r²SCAN with HSE06 band edges gives an O vacancy in CaV2O6 in No. 12 (lattice site 4i, frac. coords [0.09, 0, 0.73]) (remark: further charges may be stable) a ZPL energy for electron capture by the +2 charge state of 2.26 eV, a lattice reorganization energy λ (e⁻ capture, initial q = +2) of 1.00 eV, an average phonon energy ⟨ħω⟩ for electron trapping at a defect of charge +2 of 49 meV, a S (Huang–Rhys, lower bound) for e⁻ capture at q = +2 of 20.4, a classical barrier height Eb for radiationless electron capture at defect charge +2 of 0.39 eV and an emission peak energy for radiative electron capture in charge state +2 of 1.26 eV. r²SCAN+U+rVV10 gives Co3(PO4)2·8H2O in No. 12 a stiffness coefficient c44 of 27.4 GPa, a stiffness coefficient c55 of 48.1 GPa, a stiffness coefficient c66 of 20.5 GPa, a stiffness coefficient c15 of 11.4 GPa, a stiffness coefficient c25 of -1.2 GPa and a stiffness coefficient c35 of 5.3 GPa. r2SCAN gives Ni3As2Se in No. 194 an elastic shear modulus of 47 GPa and a Young's modulus E of 128 GPa. LDA gives MgRhPdZn in No. 216 a density of states N(E) averaged over approximately EF ± 0.2 eV of 0.293 states/eV per atom, an average band velocity magnitude at EF of 6.818 10⁵ m/s, a polycrystalline shear modulus in the Voigt-Reuss-Hill approximation of 73.40 GPa, a Hill-averaged Young's modulus of 191.8 GPa, an elastic constant C11 of 230.5 GPa and an elastic constant C12 of 132.8 GPa. MACE-MPA-0 (machine-learned potential) gives PbCd3S4 in No. 8 (+3% isotropic strain within the (100) plane) a lowest zone-centre optic mode frequency (negative when imaginary) of 22.17 cm-1. r2SCAN predicts that YMgAu in No. 189 has an enthalpy of formation of -0.7 eV per atom. r2SCAN predicts that Nb6GaSn in No. 38 has a density of states at the Fermi level with spin-orbit coupling of 0.56 per eV per atom. PBEsol gives a film, in (010) orientation, of Hf4O (about 14 Å thick, with zirconium in place of the outermost hafnium) a computed energy band gap of 0.0 eV.